Simulation summary

| crystal | symmetry | functional | energy above the ground-state hull [meV per atom] | cohesive energy [eV per atom] | total density of states (TDOS) at EF [per eV per atom] | band-structure Sommerfeld coefficient γ_band [mJ/(mol K²)] | ρ [g/cm³] | formation energy with SOC [eV per atom] |
|---|---|---|---|---|---|---|---|---|
| trigonal SrLaCu₂Sb₂ | P3̄m1 | r²SCAN+rVV10 | 49 | 4.21 | 0.37 | 5.28 | 6.58 | -0.873 |
| Sc5Ir6Ga | Immm | r2SCAN meta-GGA | 15 | 6.50 | 0.10 | 2.8 | 12.49 | -1.003 |